Calculated properties

BeNi2FeB2 (Fmm2) by DFT-r2SCAN => largest atom-resolved magnetic moment 1.94 μB, μ0M 0.00 T, absolute spin polarisation at the Fermi level 0.00 %, energetic preference for ferromagnetism over the lowest-lying alternative ordering -45 meV per magnetic atom